Simulation summary

Task: estimate the r²SCAN result for TaMnB$_4$ (space group P6/mmm).
Answer: interband ε2 (3 eV) 12 and interband ε2 (5 eV) 9.0